Computed values

| Formula | Space group | Theory | Result |
|---|---|---|---|
| alpha-SnO | - | r²SCAN+D3(BJ) | unit cell volume 68.16 Å³; number of atoms in the cell 4 |
| tetragonal BaZr3O6 | P4/mmm, no. 123 | MACE-MPA-0 (machine-learned potential) | unit cell volume (Z = 1) 147.9 Å³ |
| orthorhombic Sc6Ru4Ir | Imm2, no. 44 | HSE06 hybrid DFT | unit cell volume (22 atoms) 388.2 Å³; volume per atom 17.65 Å³ |
| trigonal Hf2S3Se | P3m1, no. 156 | PET-OMat-S+D3(BJ) (machine-learned potential) | unit cell volume 133.2 Å³; number of formula units Z 1; volume per atom 22.21 Å³ |
| tetragonal NaBa4Lu2ScH6O6 | P4nc, no. 104 | r2SCAN meta-GGA | unit cell volume (40 atoms) 628.0 Å³ |
| orthorhombic Sc4AlN5 | Immm, no. 71 | GGA-PBEsol | unit cell volume (20 atoms) 212.7 Å³ |
| LiLaW2O8 | I-4 | SevenNet-0 (machine-learned potential) | unit cell volume (24 atoms) 334.9 Å³; volume per atom 13.96 Å³ |
| orthorhombic BaSrGe4 | Immm, no. 71 | r2SCAN meta-GGA | unit cell volume (12 atoms) 325.7 Å³ |